Computed values

Task: estimate the r2SCAN meta-GGA result for Na3IrH6 in Pnma.
Answer: shear modulus μ 18.8 GPa, E 47.1 GPa, Poisson ratio 0.25, density 3.85 g cm⁻³, modulus of hydrostatic compression 31.4 GPa and universal anisotropy index A^U 0.44

Task: estimate the r2SCAN meta-GGA result for Nb$_{2}$IrGa$_{3}$ in #194.
Answer: shear modulus μ 91.5 GPa, E 237 GPa, Poisson ratio 0.30, density 10.6 g cm⁻³, modulus of hydrostatic compression 193 GPa and universal anisotropy index A^U 0.07